U2RhSi3 (P6/mmm) by r2SCAN meta-GGA => plasma frequency 1.46 eV, rms Fermi velocity 1.28 ×10⁵ m/s, resistivity times mean free path 32.9 ×10⁻¹⁶ Ω m², lowest plasma frequency 1.44 eV, highest plasma frequency 1.50 eV, resistivity times mean free path along best axis 31.8 ×10⁻¹⁶ Ω m²
Ca4HfTa3N8 (R-3m) by r2SCAN meta-GGA => plasma frequency 4.63 eV, rms Fermi velocity 6.21 ×10⁵ m/s, resistivity times mean free path 15.0 ×10⁻¹⁶ Ω m², lowest plasma frequency 3.64 eV, highest plasma frequency 5.05 eV, resistivity times mean free path along best axis 12.8 ×10⁻¹⁶ Ω m²
CaZn2Sn2 (P4/nmm) by r2SCAN meta-GGA => plasma frequency 4.75 eV, rms Fermi velocity 10.1 ×10⁵ m/s, resistivity times mean free path 24.1 ×10⁻¹⁶ Ω m², lowest plasma frequency 1.58 eV, highest plasma frequency 5.70 eV, resistivity times mean free path along best axis 17.0 ×10⁻¹⁶ Ω m²
ScPdPtCu (F-43m, #216) by r2SCAN meta-GGA => plasma frequency 4.95 eV, rms Fermi velocity 5.46 ×10⁵ m/s, resistivity times mean free path 11.7 ×10⁻¹⁶ Ω m²
BaCa2Ga2Al2 (R-3m, #166) by r2SCAN meta-GGA => plasma frequency 2.91 eV, rms Fermi velocity 4.32 ×10⁵ m/s, resistivity times mean free path 25.7 ×10⁻¹⁶ Ω m², lowest plasma frequency 2.26 eV, highest plasma frequency 3.18 eV, resistivity times mean free path along best axis 21.9 ×10⁻¹⁶ Ω m²
BaSrPd2Ga2 (P-3m1, #164) by r2SCAN meta-GGA => plasma frequency 4.44 eV, rms Fermi velocity 5.61 ×10⁵ m/s, resistivity times mean free path 15.9 ×10⁻¹⁶ Ω m², lowest plasma frequency 2.78 eV, highest plasma frequency 5.07 eV, resistivity times mean free path along best axis 12.9 ×10⁻¹⁶ Ω m²
TiNb5Co6 (Immm, #71) by r2SCAN meta-GGA => plasma frequency 3.84 eV, rms Fermi velocity 4.14 ×10⁵ m/s, resistivity times mean free path 15.9 ×10⁻¹⁶ Ω m², lowest plasma frequency 3.67 eV, highest plasma frequency 3.94 eV, resistivity times mean free path along best axis 15.3 ×10⁻¹⁶ Ω m²
La2Ni4IrGe3 (P-4m2) by r2SCAN meta-GGA => plasma frequency 3.67 eV, rms Fermi velocity 3.26 ×10⁵ m/s, resistivity times mean free path 13.1 ×10⁻¹⁶ Ω m², lowest plasma frequency 1.96 eV, highest plasma frequency 4.27 eV, resistivity times mean free path along best axis 9.78 ×10⁻¹⁶ Ω m²